With optB88-vdW, we obtain for hexagonal TaSnS4 (space group #187) a unit cell volume of 128.0 Å³ and a number of formula units Z of 1.
Calculations on BaV3O8 (space group P-1) with r2SCAN+U yield a unit cell volume of 160.1 Å³ and a number of formula units Z of 1.
With GGA-PBEsol, we obtain for tetragonal HfCo2Si2 (space group #139) a unit cell volume of 129.6 Å³ and a number of formula units Z of 2.
Calculations on BiSBr (space group P21/m) with r2SCAN+D4+SOC yield a unit cell volume of 183.4 Å³ and a number of atoms in the cell of 6.
With rSCAN, we obtain for AgI3 (space group R-3m) a unit cell volume (hexagonal axes, 12 atoms) of 481.2 Å³.
With r2SCAN meta-GGA, we obtain for hexagonal Mg6PtIn2 (space group #189) a unit cell volume of 190.3 Å³, a number of atoms in the cell of 9 and a volume per atom of 21.15 Å³.
Calculations on triclinic (NH4)2Si(NH3)S3·2NH3 (space group #2) with r2SCAN+rVV10 yield a unit cell volume of 513.2 Å³, a number of formula units Z of 2 and a volume per atom of 9.870 Å³.
Calculations on monoclinic In2SnSe3 (space group #11) with rev-vdW-DF2 yield a unit cell volume (12 atoms) of 319.8 Å³.